First-principles data

Formula, Space group, Theory, Result
ZrTiFe2H2, Amm2, PBE, unit cell volume (12 atoms) 126.0 Å³
LaYO2Se, I4mm, TM, conventional cell volume 188.5 Å³; number of formula units Z 2
RhCoTiGe, F-43m, r2SCAN, unit cell volume (Z = 4) 215.0 Å³
rhombohedral CuScO2, -, rigid-ion Morse (force field), conventional cell volume (hexagonal axes) 152.7 Å³; number of formula units Z 3
ZnMo2N, P63/mmc, PBEsol, volume of the conventional unit cell (8 atoms) 99.60 Å³; volume per atom 12.45 Å³
Mg3ZnCd, Cm, HSEsol, cell volume (10 atoms) 207.4 Å³; volume per atom 20.74 Å³
InAuO2, R-3m, r²SCANh, "cell volume V (hexagonal axes, Z = 3) 175.5 Å³; volume per atom 14.63 Å³"
Sn3ZrS8, P2/m, rev-vdW-DF2, cell volume V (12 atoms) 275.8 Å³; volume per atom 22.98 Å³
TiSi2O6, C222, SevenNet-0 (machine-learned potential), conventional cell volume (Z = 2) 288.7 Å³
BiHg3, Fm-3m, PBE, cell volume (Z = 4) 442.8 Å³
In3PS3, Pmn21, r2SCAN, conventional cell volume 377.9 Å³; number of formula units Z 2; volume per atom 26.99 Å³
Sn4CGe3, P3m1, HSE06, cell volume V 202.5 Å³; number of atoms in the cell 8
SrNa2O2, Fdd2, r²SCANh, cell volume (Z = 8) 677.6 Å³
Pt2LuLa, Amm2, HISS, unit-cell volume (8 atoms) 185.8 Å³
In4NSbAs2, Pmm2, PBEsol, unit cell volume (8 atoms) 204.8 Å³
NiIrSi2, P4mm, PET-OMat-S (machine-learned potential), volume of the conventional unit cell (4 atoms) 51.67 Å³
Mo3Nb2GdH4, P4/mmm, r2SCAN, unit cell volume (Z = 1) 121.9 Å³
CuKO, I4/mmm, MACE-MPA-0 (machine-learned potential), volume of the conventional unit cell 494.8 Å³; number of atoms in the cell 24
SnRh2Cr, Fm-3m, r2SCAN, cell volume 245.2 Å³; number of atoms in the cell 16; volume per atom 15.33 Å³
V4Cd3K6S16, I-43d, r2SCAN, unit-cell volume 3108 Å³; number of atoms in the cell 116; volume per atom 26.79 Å³
Fe2HgO4, Fd-3m, r²SCAN+U, volume of the conventional unit cell (56 atoms) 683.8 Å³
GaIn2P3, I-4m2, LDA, unit cell volume 277.1 Å³; number of atoms in the cell 12
β-Nb2CuO6, -, r²SCAN+U, unit cell volume (36 atoms) 409.3 Å³
TaNi4Ga, F-43m, PBEsol, cell volume V 288.3 Å³; number of atoms in the cell 24
Ti4AlN5, R-3m, r2SCAN, "conventional cell volume (hexagonal axes, Z = 3) 278.1 Å³"
W3MoC4, Pmm2, PET-OMat-S (machine-learned potential), cell volume (8 atoms) 84.28 Å³; volume per atom 10.54 Å³
rocksalt RbF, -, PBEsol+D3(BJ), cell volume V 168.6 Å³; number of formula units Z 4
GaAlLa2, C2, PET-MAD-S 1.6 (machine-learned potential), unit-cell volume 225.3 Å³; number of atoms in the cell 8
AlGaSe3, Cc, r2SCAN, volume of the unit cell 507.5 Å³; number of formula units Z 4; volume per atom 25.38 Å³
NiAu4In, P4/mmm, OFR2, unit cell volume (6 atoms) 100.2 Å³
CaMg2, P63/mmc, PBE, conventional cell volume 339.7 Å³; number of formula units Z 4; volume per atom 28.31 Å³
Pt2Se3Te, P1, rVV10, volume of the conventional unit cell 137.9 Å³; number of formula units Z 1